DFT results

Task: estimate the r2SCAN meta-GGA result for monoclinic Ca₃Si₂As₄ (C2/c, #15).
Answer: isochoric heat capacity CV at T = 50 K 57.6 J/(mol K), isochoric heat capacity CV at T = 100 K 131.4 J/(mol K), isochoric heat capacity CV at T = 200 K 187.2 J/(mol K), isochoric heat capacity CV at T = 298 K 205.2 J/(mol K), isochoric heat capacity CV at T = 600 K 219.6 J/(mol K) and isochoric heat capacity CV at T = 1000 K 222.3 J/(mol K)

Q: What does r2SCAN meta-GGA give for orthorhombic MgCuP (Pnma, #62)?
A: The isochoric heat capacity CV at T = 50 K is 15.6 J/(mol K), the isochoric heat capacity CV at T = 100 K is 39.9 J/(mol K), the isochoric heat capacity CV at T = 200 K is 61.5 J/(mol K), the isochoric heat capacity CV at T = 298 K is 68.4 J/(mol K), the isochoric heat capacity CV at T = 600 K is 73.2 J/(mol K) and the isochoric heat capacity CV at T = 1000 K is 74.1 J/(mol K).

Task: estimate the r2SCAN meta-GGA result for apatite-type Ba₅Os₃O₁₅Cl.
Answer: isochoric heat capacity CV at T = 50 K 151 J/(mol K), isochoric heat capacity CV at T = 100 K 274 J/(mol K), isochoric heat capacity CV at T = 200 K 401 J/(mol K), isochoric heat capacity CV at T = 298 K 473 J/(mol K), isochoric heat capacity CV at T = 600 K 557 J/(mol K) and isochoric heat capacity CV at T = 1000 K 581 J/(mol K)

Q: What does r2SCAN meta-GGA give for rhombohedral K₂Ge(IO₃)₆ (R3̄, #148)?
A: The isochoric heat capacity CV at T = 50 K is 127 J/(mol K), the isochoric heat capacity CV at T = 100 K is 270 J/(mol K), the isochoric heat capacity CV at T = 200 K is 435 J/(mol K), the isochoric heat capacity CV at T = 298 K is 524 J/(mol K), the isochoric heat capacity CV at T = 600 K is 624 J/(mol K) and the isochoric heat capacity CV at T = 1000 K is 653 J/(mol K).